| Compound | Symmetry | Functional | Cell volume V (hexagonal axes) [Å³] | Number of atoms in the cell |
|---|---|---|---|---|
| Bi$_{2}$InTe$_{4}$ | No. 166 | DFT (LDA) | 656.5 | 21 |